1. CsAgBr₂ in P4/nmm: r²SCAN+rVV10 vibrational entropy (50 K) 60.0 J/(mol K), vibrational entropy (100 K) 115.6 J/(mol K), vibrational entropy (200 K) 180.8 J/(mol K), vibrational entropy (298 K) 219.6 J/(mol K), vibrational entropy (600 K) 288.8 J/(mol K), vibrational entropy (1000 K) 339.6 J/(mol K)
2. RbMnF4·H2O in C2/c: r²SCAN+U vibrational entropy (50 K) 27.0 J/(mol K), vibrational entropy (100 K) 72.9 J/(mol K), vibrational entropy (200 K) 151.2 J/(mol K), vibrational entropy (298 K) 212.4 J/(mol K), vibrational entropy (600 K) 336.6 J/(mol K), vibrational entropy (1000 K) 437.4 J/(mol K)
3. C₃H₄KN₇O in P2₁: r²SCAN+rVV10 vibrational entropy (50 K) 24 J/(mol K), vibrational entropy (100 K) 72 J/(mol K), vibrational entropy (200 K) 150 J/(mol K), vibrational entropy (298 K) 211 J/(mol K), vibrational entropy (600 K) 368 J/(mol K), vibrational entropy (1000 K) 523 J/(mol K)
4. LiClO₄·H₂O in C2/c: r²SCAN vibrational entropy (50 K) 14.4 J/(mol K), vibrational entropy (100 K) 45.0 J/(mol K), vibrational entropy (200 K) 102.6 J/(mol K), vibrational entropy (298 K) 150.3 J/(mol K), vibrational entropy (600 K) 260.1 J/(mol K), vibrational entropy (1000 K) 355.5 J/(mol K) [experiment: LiClO4(H2O) (phase not stated): standard entropy = 155.2 J/(mol K) (298 K)]